Computed values

We ran r2SCAN+U, at the ground state's structure on Li2BaSiS4 in I-42m and found that its estimated energy of the trivalent cerium 5d state below the bottom of the conduction band is 0.74 eV.
We ran r2SCAN+U, at the ground state's structure on BaKLaO5Si in Ima2, No. 46 and found that its estimated energy of the trivalent cerium 5d state below the bottom of the conduction band is 0.55 eV.